crystal & symmetry & functional & result \\
\hline
NpCoF$_6$ & C2/m, No. 12 & r2SCAN+U & average volume per atom 17.1 Å³ per atom \\
InZn$_2$Zr & P4/mmm, No. 123 & DFT (r2SCAN) & Zr 4d contribution to N(E$_F$) in states per eV per Zr atom 0.92; Zn 3d contribution to N(E$_F$) in states per eV per Zn atom 0.010; In 5s contribution to N(E$_F$) in states per eV per In atom 0.006; In 5p contribution to N(E$_F$) in states per eV per In atom 0.17 \\